First-principles data

According to r²SCAN+rVV10, Ge1 S1 (No. 11) (absolute temperature 300 K) has a median MFP of heat-carrying phonons of 19 nm, a median group velocity of heat-carrying phonons of 2.1 km s⁻¹ and a median phonon lifetime (heat-carrying modes) of 9.2 ps. According to r²SCAN+rVV10, Sr3Te2Se (P-3m1) (at 600 K) has a median MFP of heat-carrying phonons of 13 nm, a median group velocity of heat-carrying phonons of 1.9 km s⁻¹ and a median phonon lifetime (heat-carrying modes) of 6.6 ps. At the r2SCAN meta-GGA level, La3 N2 Sb1 (No. 59) (absolute temperature 600 K) shows a median MFP of heat-carrying phonons of 5.8 nm, a median group velocity of heat-carrying phonons of 1.8 km s⁻¹ and a median phonon lifetime (heat-carrying modes) of 3.6 ps. At the r2SCAN meta-GGA level, gamma-BiB₃O₆ (No. 14) (absolute temperature 600 K) shows a median MFP of heat-carrying phonons of 1.9 nm, a median group velocity of heat-carrying phonons of 2.3 km s⁻¹ and a median phonon lifetime (heat-carrying modes) of 1.0 ps. At the r²SCAN+U level, In2 O5 V1 (No. 33) (absolute temperature 300 K) shows a median MFP of heat-carrying phonons of 48 nm, a median group velocity of heat-carrying phonons of 3.1 km s⁻¹ and a median phonon lifetime (heat-carrying modes) of 12 ps. At the r2SCAN meta-GGA level, Cu1 Ge1 In1 S4 (No. 82) (absolute temperature 300 K) shows a median MFP of heat-carrying phonons of 110 nm, a median group velocity of heat-carrying phonons of 2.3 km s⁻¹ and a median phonon lifetime (heat-carrying modes) of 39 ps. According to r2SCAN meta-GGA, Be1 Cd1 Se2 (No. 33) (absolute temperature 300 K) has a median MFP of heat-carrying phonons of 250 nm, a median group velocity of heat-carrying phonons of 2.1 km s⁻¹ and a median phonon lifetime (heat-carrying modes) of 93 ps. At the r²SCAN+U level, Ag1 F6 Fe1 Zn1 (No. 163) (absolute temperature 300 K) shows a median MFP of heat-carrying phonons of 6.1 nm, a median group velocity of heat-carrying phonons of 1.8 km s⁻¹ and a median phonon lifetime (heat-carrying modes) of 3.4 ps. According to r2SCAN meta-GGA, G-type La₂Si₂O₇ (absolute temperature 300 K) has a median MFP of heat-carrying phonons of 10 nm, a median group velocity of heat-carrying phonons of 2.3 km s⁻¹ and a median phonon lifetime (heat-carrying modes) of 4.0 ps. At the r²SCAN+rVV10 level, Ba3 Pt1 Se2 (No. 71) (absolute temperature 600 K) shows a median MFP of heat-carrying phonons of 13 nm, a median group velocity of heat-carrying phonons of 1.5 km s⁻¹ and a median phonon lifetime (heat-carrying modes) of 8.2 ps. According to r2SCAN meta-GGA, Mn1 Se4 Ta2 (No. 12) (absolute temperature 600 K) has a median MFP of heat-carrying phonons of 10 nm, a median group velocity of heat-carrying phonons of 2.1 km s⁻¹ and a median phonon lifetime (heat-carrying modes) of 4.9 ps. According to r²SCAN+rVV10, chalcopyrite CdSnP₂ (absolute temperature 600 K) has a median MFP of heat-carrying phonons of 120 nm, a median group velocity of heat-carrying phonons of 2.4 km s⁻¹ and a median phonon lifetime (heat-carrying modes) of 53 ps. At the r2SCAN meta-GGA level, N3 Sr1 W1 (No. 1) (absolute temperature 300 K) shows a median MFP of heat-carrying phonons of 33 nm, a median group velocity of heat-carrying phonons of 2.6 km s⁻¹ and a median phonon lifetime (heat-carrying modes) of 12 ps. According to r2SCAN meta-GGA, Cu1 In2 S4 (No. 82) (absolute temperature 300 K) has a median MFP of heat-carrying phonons of 51 nm, a median group velocity of heat-carrying phonons of 1.9 km s⁻¹ and a median phonon lifetime (heat-carrying modes) of 24 ps.